Simulation summary

| Formula | Space group | System | Method | Remark | Result |
|---|---|---|---|---|---|
| Ti3Fe2Pd | #123 | - | DFT (r2SCAN) | - | a 2.891 Å; lattice constant c 9.807 Å; calculated density 7.327 g cm⁻³; mean nearest-neighbour (NN) spacing 2.576 Å; shortest Pd–neighbor distance in the first coordination shell 2.797 Å; d_max from Pd to its first coordination shell 2.891 Å |
| amorphous Si77Ca9B8Zr6 oxynitride with 77% N | - | - | r2SCAN with HSE06's shift | a learned potential made the glass | theoretical band gap energy by the Tauc method 3.90 eV; refractive index at a wavelength of 633 nm 1.979 |
| Rh2IrGe4 | #12 | - | DFT (r2SCAN) | metallic, and in good metals electrons carry most of the heat | ratio of bulk modulus to shear modulus 2.29; longitudinal wave speed cL 4.72 km/s; shear wave velocity 2.48 km/s; average sound velocity 2.77 km/s; θ_Debye 319 K; minimum lattice thermal conductivity 0.80 W/m·K |
| YCo3(01-12) surface | #166 | terminated by 3 Co over Y | DFT (r2SCAN) | - | isotropic part of the surface stress tensor (positive for tension) 2.0 N/m |
| Ba2Zn3 | Cmcm | - | DFT (r2SCAN) | - | Im ε_inter at ħω = 3 eV 4.5; Im ε_inter at ħω = 5 eV 3.4 |
| P-4m2 InGaP2(100) [zincblende (110)] on Cm AlGa3N4(010) [wurtzite (11-20)] | - | - | r2SCAN+rVV10 with HSE06 band edges | - | valence band step from AlGa3N4 to InGaP2 1.38 eV; conduction band step from AlGa3N4 to InGaP2 -0.57 eV |
| LaBi3S6 | #11 | - | HSE06 + SOC | - | undoped conductivity σ divided by scattering time τ at 900 K 0.0023 ×10¹⁸ per Ω m s |
| Y2ScHf3N6 | #12 | - | DFT (r2SCAN) | - | EFG tensor eigenvalue Vzz for Y -2.67 ×10²¹ V/m²; electric field gradient asymmetry η at the yttrium nucleus 0.29; EFG tensor eigenvalue Vzz for Sc -0.51 ×10²¹ V/m²; electric field gradient asymmetry η at the scandium nucleus 0.32; unsigned quadrupole coupling constant (QCC) of Sc 2.70 MHz; highest nuclear quadrupole resonance frequency of scandium 0.573 MHz |
| SrLaAsSe | #160 | V_La center, growth conditions most conducive to defect formation | r2SCAN+rVV10 with HSE06 band edges | - | defect formation energy of the +3 charge state for EF at the valence band edge 1.78 eV; defect formation energy of the +2 charge state for EF at the valence band edge 1.92 eV; defect formation energy of the +1 charge state for EF at the valence band edge 2.52 eV; defect formation energy of the -1 charge state for EF at the valence band edge 4.57 eV; defect formation energy of the -2 charge state for EF at the valence band edge 5.26 eV; defect formation energy of the -3 charge state for EF at the valence band edge 5.94 eV |
| Ba2Sn2As2P | C2/m | - | r2SCAN+rVV10 | - | R(450 nm) 43 %; R(550 nm) 41 %; R(633 nm) 39 %; R(650 nm) 39 % |
| cesium hexafluorocobaltate(IV) | #225 | - | DFT (r2SCAN) | - | calculated density 4.19 g cm⁻³ |
| KCr(C2O4)2·2H2O | #12 | - | r2SCAN+U | without LO-TO splitting | top zone-centre optical mode 3188 cm-1 |